First-principles data

We ran DFT-PBE on LiGaF4 [C2221] and found that its cell volume (24 atoms) is 534.2 Å³.
We ran DFT-r2SCAN on Ba₂CrMoO₆ [Fm3̄m, No. 225] and found that its cell volume is 510.4 Å³, its number of atoms in the cell is 40 and its volume per atom is 12.76 Å³.
When GaAl₂Sb₃ [Imm2, No. 44] is calculated with DFT-PBE, the cell volume (12 atoms) is 361.2 Å³ and the volume per atom is 30.10 Å³.
We ran DFT-HSE06 on NiIn₄Cu₂ [I4/mmm, No. 139] and found that its cell volume (Z = 2) is 253.8 Å³ and its volume per atom is 18.13 Å³.
When Tl₃Mn₂VSe₆ [C2/m, No. 12] is calculated with DFT-r2SCAN, the cell volume (Z = 2) is 570.7 Å³.
When Al₂In₂N₂PAs [Pmm2, No. 25] is calculated with MACE-MPA-0 (machine-learned potential) (remark: doubtful: it relaxed to a cell whose proportions differ from the given one's by over 8%), the cell volume is 140.7 Å³, the number of atoms in the cell is 8 and the volume per atom is 17.59 Å³.
We ran r2SCAN-L on Cs4TlF5 [I4] and found that its cell volume (Z = 2) is 517.1 Å³ and its volume per atom is 25.85 Å³.
We ran WC on Cs2LiYI6 [Fm-3m] and found that its cell volume is 1636 Å³ and its number of formula units Z is 4.